* Cr4Se3S3 (R3, #146): DFT (r2SCAN) elastic constant (C15) 5.2 GPa
* C6H18N2O6S2Zn (C2/c, #15): r2SCAN+rVV10 elastic constant (C44) 11.4 GPa, elastic constant (C55) 8.6 GPa, elastic constant (C66) 4.9 GPa, elastic constant (C15) -0.1 GPa, elastic constant (C25) 1.7 GPa, elastic constant (C35) 9.3 GPa
* Nd2NiB10 (Pbam): DFT (r2SCAN) elastic constant (C44) 118 GPa, elastic constant (C55) 122 GPa, elastic constant (C66) 200 GPa
* Zr6FeAl2H10 (P-62c, #190): DFT (r2SCAN) elastic constant (C11) 208 GPa, elastic constant (C12) 80.8 GPa, elastic constant (C13) 83.9 GPa, elastic constant (C33) 242 GPa, elastic constant (C44) 64.3 GPa
* BaRh2SnAs (I4mm, #107): DFT (r2SCAN) elastic constant (C11) 130 GPa, elastic constant (C12) 55.6 GPa, elastic constant (C13) 48.5 GPa, elastic constant (C33) 72.6 GPa, elastic constant (C44) 34.1 GPa, elastic constant (C66) 61.8 GPa
* Zr8Pd3In (P4/mmm, #123): DFT (r2SCAN) elastic constant (C11) 187 GPa, elastic constant (C12) 80.0 GPa, elastic constant (C13) 107 GPa, elastic constant (C33) 129 GPa, elastic constant (C44) 66.3 GPa, elastic constant (C66) 42.0 GPa
* V4Co5As5 (I-4, #82): DFT (r2SCAN) elastic constant (C16) -9.7 GPa
* La2CuInS5 (Cmc21, #36): DFT (r2SCAN) elastic constant (C44) 29.2 GPa, elastic constant (C55) 37.0 GPa, elastic constant (C66) 37.6 GPa
* huntite-type thulium aluminum borate: DFT (r2SCAN) elastic constant (C11) 430 GPa, elastic constant (C12) 212 GPa, elastic constant (C13) 97.8 GPa, elastic constant (C33) 285 GPa, elastic constant (C44) 75.9 GPa, elastic constant (C14) 25.8 GPa
* niobium trisulfide-HP (P21/m, #11): r2SCAN+rVV10 elastic constant (C46) 13.3 GPa
* ScSbO3 (C2/c, #15): DFT (r2SCAN) elastic constant (C11) 161 GPa, elastic constant (C12) 24.8 GPa, elastic constant (C13) 59.2 GPa, elastic constant (C22) 101 GPa, elastic constant (C23) 40.4 GPa, elastic constant (C33) 195 GPa
* C12H32N2O20P4Sn6 (P-1, #2): r2SCAN+rVV10 elastic constant (C44) 18.6 GPa, elastic constant (C55) 14.4 GPa, elastic constant (C66) 19.1 GPa, elastic constant (C14) 3.9 GPa, elastic constant (C15) -0.3 GPa, elastic constant (C16) -1.4 GPa
* HfTi3Bi (C2/m, #12): DFT (r2SCAN) elastic constant (C46) 0.4 GPa
* CsVP2S7 (C2, #5): DFT (r2SCAN) elastic constant (C44) 2.6 GPa, elastic constant (C55) 7.5 GPa, elastic constant (C66) 19.2 GPa, elastic constant (C15) 0.5 GPa, elastic constant (C25) -3.0 GPa, elastic constant (C35) 0.4 GPa
* FeAl4O7 (Cmcm, #63): r2SCAN+U (remark: elastically unstable) elastic constant (C11) 253 GPa, elastic constant (C12) 113 GPa, elastic constant (C13) 102 GPa, elastic constant (C22) 179 GPa, elastic constant (C23) 75.2 GPa, elastic constant (C33) 267 GPa
* ReAl6 (Cmcm, #63): DFT (r2SCAN) elastic constant (C44) 71.9 GPa, elastic constant (C55) 66.4 GPa, elastic constant (C66) 82.3 GPa